Simulation summary

Within r2SCAN + SOC, negative charge carriers (e⁻) in bismuth iridium telluride BiIrTe in P2₁3, No. 198 (remark: The undoped crystal's own electrons and holes change the coefficient by 10 μV/K or more up to 10¹⁸ per cm³ at 600 K and up to 10¹⁹ at 900 K, and the second set's often at heavier doping and lower temperature too. Those values hang on the gap, and on giving electrons and holes the same relaxation time. r2SCAN usually makes a gap too narrow. HSE06 gives these bands a gap of 0.86 eV) is found to have a thermoelectric power at 900 K and a carrier density of 1e+18 cm⁻³ of -7 uV/K, a thermoelectric power at 900 K and a carrier density of 1e+19 cm⁻³ of -227 uV/K, a thermoelectric power at 900 K and a carrier density of 1e+20 cm⁻³ of -342 uV/K and a thermoelectric power at 900 K and a carrier density of 1e+21 cm⁻³ of -173 uV/K.